compound	space group	functional	result
CuAu-ordered InGaP2	P-4m2	revTPSS	unit cell volume (4 atoms) 91.86 Å³
In	Im-3m	PET-OMat-S (machine-learned potential)	unit cell volume 55.32 Å³; number of atoms in the cell 2
Cu3In	Pmmn	MACE-MPA-0 (machine-learned potential)	unit-cell volume (Z = 2) 115.1 Å³
Nb₈SnAu₃C₄	Imm2	HSE06 hybrid DFT	conventional cell volume 479.9 Å³; number of formula units Z 2